{"compound": "BaCN2 (barium cyanamide)", "space_group": "Pa-3", "method": "r2SCAN+rVV10", "net magnetic moment [μB per formula unit]": 0.00}
{"compound": "Lu2MnO4", "space_group": "Cccm", "method": "r2SCAN+U", "net magnetic moment [μB per formula unit]": 0.00}
{"compound": "Sc3AlO", "space_group": "Cmcm", "method": "r2SCAN+rVV10", "net magnetic moment [μB per formula unit]": 0.00}
{"compound": "RuCo2NiAl2", "space_group": "P3m1", "method": "r2SCAN", "remark": "another spin order may be lower", "net magnetic moment [μB per formula unit]": 2.52}